formula & symmetry & functional & remark & result \\
\hline
ZnCr2VO6 & P1 & r2SCAN+U and HSE06 & signs depend on the cell's orientation & e21 component of the piezoelectric stress tensor -0.27 C m⁻²; e22 component of the piezoelectric stress tensor 0.63 C m⁻²; e23 component of the piezoelectric stress tensor -0.02 C m⁻²; e24 component of the piezoelectric stress tensor -0.62 C m⁻²; e25 component of the piezoelectric stress tensor 0.01 C m⁻²; e26 component of the piezoelectric stress tensor -0.30 C m⁻² \\
ordered GaSb0.75As0.25 & P-43m & r2SCAN+rVV10 and r2SCAN & signs depend on the cell's orientation & e14 component of the piezoelectric stress tensor 0.26 C m⁻² \\